Computed values

When monoclinic Ni₃Sn₃In (Cm, no. 8) is calculated with vdW-DF2, the unit cell volume (Z = 2) is 294.1 Å³ and the volume per atom is 21.01 Å³.